| Crystal | Symmetry | System | Method | Remark | Formation energy (E_F = E_g/2) [eV] |
|---|---|---|---|---|---|
| cesium bismuth fluoride (CsBiF6) | No. 148 | interstitial F, Δμ at the growth limit of lowest defect ΔH_f | r²SCAN with HSE06 band edges | - | 1.86 |
| copper zinc aluminum selenide (CuZn2AlSe4) | No. 121 | antisite Al on the Zn sublattice, Δμ at the growth limit of lowest defect ΔH_f | r²SCAN with HSE06 band edges | - | 0.46 |
| 21R-SiC | - | B dopant on a Si site, Wyck. 3a, frac. coords. 0 0 0.24, most defect-favoring growth limit | r²SCAN with HSE06 band edges | further charges may be stable | 1.62 |
| Y2(CN2)3 | No. 12 | Zr dopant on an Y site, at the chemical potentials of the host's decomposition phases | r²SCAN with HSE06 band edges | further charges may be stable | 1.46 |